First-principles data

crystal	space group	method	result
InCa	I4/mmm, No. 139	DFT (r2SCAN)	unit cell volume 450.4 Å³; number of atoms in the cell 16
CuIrWV	Pmmm, No. 47	PET-OMat-S (machine-learned potential)	unit cell volume 55.48 Å³; number of formula units Z 1